Simulation summary

| crystal | space group | system | functional | remark | net magnetization [μ_B/atom] |
|---|---|---|---|---|---|
| Mn2Al3Si3O11(OH)3 | P21/m | - | DFT-LDA | in its own antiferromagnetic order | 0.00 |
| Rb2PbRh3F12 | R-3m | - | r2SCAN meta-GGA | - | 0.06 |
| Sr5Mg24Si18 | Cmmm | - | DFT-LDA | - | 0.00 |
| Tl2Pd3S4 | Fmmm | - | r2SCAN meta-GGA | - | 0.00 |
| Na3Ag3W2O6F6 | R-3 | - | r²SCAN+rVV10 | - | 0.00 |
| Sc2Mn3Ir | R-3m | - | r2SCAN meta-GGA | doubtful: it relaxed to a cell whose proportions differ from the given one's by over 8% | 1.31 |
| Rh3Co4Ni | Pmm2 | - | r2SCAN meta-GGA | - | 1.36 |
| Sc2Ru4SnTe | P4/mmm | - | r2SCAN meta-GGA | - | 0.00 |
| Ba2V5Sb5 | I4/m | - | r2SCAN meta-GGA | the magnetic order is undecided | 0.00 |
| Li2CrV3O8 | C2/c | - | r²SCAN+U | - | 0.07 |
| Co2Sb2O5 | Pmn21 | - | r²SCAN+U+rVV10 | - | 0.00 |
| TaAu3 | P4/nmm | - | r2SCAN meta-GGA | - | 0.00 |
| CuMn3Cr2(PO4)6 | P1 | - | r²SCAN+U | - | 0.11 |
| SrGdO(BO3) | Pnma | - | r2SCAN meta-GGA | - | 0.00 |
| KCaCuF6 | Imma | - | r2SCAN meta-GGA | - | 0.00 |
| Mn7F16 | R-3 | - | r²SCAN+U | - | 0.00 |
| NiC2N2SeS | Cm | - | mBJ | - | 0.29 |
| HfMnCuRh | F-43m | - | mBEEF | - | 1.15 |
| Co7Ir | Fm-3m | - | r2SCAN meta-GGA | - | 1.78 |
| Zr2MnS4 | Fd-3m | spin-polarized, FM | SCAN+rVV10 | - | 0.58 |
| SrCo6O11 | P63/mmc | - | r²SCAN+U | - | 0.00 |
| h-YFeO3 | P63/mmc | - | r²SCAN+U | - | 0.00 |
| K4Sc3US8 | R-3m | - | r2SCAN meta-GGA | - | 0.19 |
| Cs3SbS3 | P213 | - | r²SCAN+rVV10 | - | 0.00 |
| Na2BiCuF8 | P-1 | - | r²SCAN+U | - | 0.00 |
| C18H20CuN2O4 | P-1 | - | r²SCAN+rVV10 | - | 0.02 |
| Rb2Cu(SO4)2·6H2O | P21/c | - | r2SCAN meta-GGA | - | 0.03 |
| LaCeH2Se2 | P-6m2 | - | r2SCAN meta-GGA | - | 0.00 |
| Eu3ReO6(BO3) | P63 | - | r2SCAN meta-GGA | - | 1.36 |
| Y2RhGe | P21/m | - | r2SCAN meta-GGA | - | 0.00 |
| NiTi2Te4 | C2/m | - | r2SCAN meta-GGA | - | 0.01 |
| Zr3CoN | Cmcm | - | r2SCAN meta-GGA | - | 0.16 |